| Crystal | Symmetry | Case | Theory | Cubic forces at classical thermal displacements percent of harmonic | Four phonon percent of heat carrying phonons scattering | Tunnelling percent of conductivity |
|---|---|---|---|---|---|---|
| CoFeCrO4 | Imma | at 600 K | r²SCAN+U | 23 | 7 | 5 |